Q: What does r²SCAN give for Cd2Hg2SeTe3 (Pmmm)?
A: The unit cell volume is 216.2 Å³, the number of atoms in the cell is 8 and the volume per atom is 27.03 Å³.

Q: What does r²SCAN give for Ru2TaMg (Fm-3m)?
A: The unit cell volume (Z = 4) is 240.6 Å³ and the volume per atom is 15.04 Å³.

Q: What does PET-OMAD-S (machine-learned potential) give for orthorhombic SnS (Pnma) (remark: doubtful: it relaxed to a cell whose proportions differ from the given one's by over 8%)?
A: The unit cell volume is 185.8 Å³ and the number of atoms in the cell is 8.

Q: What does r²SCAN give for Ti2Fe2Rh2GaAl (P-4m2)?
A: The unit cell volume is 104.0 Å³ and the number of formula units Z is 1.

Task: estimate the HSE result for Sr2Ca2SbBiSe (I4mm).
Answer: unit cell volume (14 atoms) 495.3 Å³

Task: estimate the r2SCAN+rVV10 result for In2MgY3 (P-3m1).
Answer: unit cell volume 157.6 Å³ and number of formula units Z 1

Task: estimate the MACE-MPA-0 (machine-learned potential) result for Si2C (I41/amd) (remark: doubtful: it relaxed to a cell whose proportions differ from the given one's by over 8%).
Answer: unit cell volume 155.0 Å³ and number of formula units Z 4

Q: What does GGA-PBEsol give for Ru3OsTi4Hf8 (I4/mmm)?
A: The unit cell volume (Z = 2) is 571.4 Å³.

Q: What does r²SCAN give for NbTi2Sb (Ama2)?
A: The unit cell volume (16 atoms) is 288.2 Å³ and the volume per atom is 18.01 Å³.

Task: estimate the r2SCAN+D3(BJ)-ATM result for TlZnInI2Br4 (C2).
Answer: unit cell volume 623.6 Å³, number of formula units Z 2 and volume per atom 34.64 Å³

Q: What does GGA-PBEsol give for VMnAs2Br2 (Pm)?
A: The unit cell volume (6 atoms) is 120.8 Å³.

Q: What does GGA-PBEsol give for Ca3P4 (Fdd2)?
A: The unit cell volume is 1209 Å³ and the number of atoms in the cell is 56.

Task: estimate the PET-OMat-S (machine-learned potential) result for RuAl3La2 (R-3m).
Answer: unit cell volume (hexagonal axes) 377.3 Å³ and number of formula units Z 3

Q: What does r²SCAN give for CoSr4O5 (P21/m)?
A: The unit cell volume is 321.4 Å³ and the number of atoms in the cell is 20.

Task: estimate the r²SCAN result for SnZn2AuCa (I4mm).
Answer: unit cell volume 214.5 Å³ and number of atoms in the cell 10

Task: estimate the EAM (force field) result for Al6Cu (R-3).
Answer: unit cell volume (hexagonal axes) 335.7 Å³, number of atoms in the cell 21 and volume per atom 15.99 Å³

Task: estimate the r²SCAN result for ScCoRuSi2 (I-4m2).
Answer: unit cell volume 146.0 Å³ and number of formula units Z 2

Q: What does rVV10 give for Sc5Sn3 (P63/mcm)?
A: The unit cell volume is 378.9 Å³ and the number of atoms in the cell is 16.

Task: estimate the r²SCAN result for GaBe4Co (F-43m).
Answer: unit cell volume 210.2 Å³, number of atoms in the cell 24 and volume per atom 8.760 Å³

Task: estimate the r²SCAN result for AlGeSb (P-3m1).
Answer: unit cell volume (6 atoms) 166.6 Å³ and volume per atom 27.76 Å³

Q: What does PET-MAD-S 1.6 (machine-learned potential) give for FeV15 (Cmmm)?
A: The unit cell volume is 421.7 Å³, the number of atoms in the cell is 32 and the volume per atom is 13.18 Å³.

Q: What does LDA give for corundum-type Rh2O3?
A: The unit cell volume (hexagonal axes, Z = 6) is 306.5 Å³.

Task: estimate the HSE result for Hg5S4Se (I4/mmm).
Answer: unit cell volume 430.3 Å³ and number of formula units Z 2

Q: What does LDA give for SnPtLa (P63/mmc)?
A: The unit cell volume (Z = 2) is 138.6 Å³.

Q: What does MACE-MPA-0+D3(BJ) (machine-learned potential) give for ZrHfO4 (P-4m2)?
A: The unit cell volume is 67.85 Å³ and the number of atoms in the cell is 6.

Task: estimate the GGA-PBEsol result for InGa2Al3P6 (C2).
Answer: unit cell volume (24 atoms) 505.7 Å³ and volume per atom 21.07 Å³

Q: What does LDA give for PtRu3 (Pm-3m)?
A: The unit cell volume (4 atoms) is 54.08 Å³.

Q: What does r2SCAN+D4 give for Zn7HgP8Se8S16 (C2)?
A: The unit cell volume is 1718 Å³ and the number of formula units Z is 2.

Q: What does r²SCAN give for NiZr4P (P4/mcc)?
A: The unit cell volume (12 atoms) is 222.6 Å³.

Q: What does HSE give for Li3Zr4Ni4In3Sn (R3m)?
A: The unit cell volume (hexagonal axes, Z = 3) is 734.4 Å³.

Task: estimate the vdW-DF-cx result for SnIn (I41/amd).
Answer: unit cell volume (Z = 4) 217.2 Å³ and volume per atom 27.15 Å³

Task: estimate the r2SCAN-L result for Rh2NbTi5 (P-4m2).
Answer: unit cell volume (8 atoms) 127.9 Å³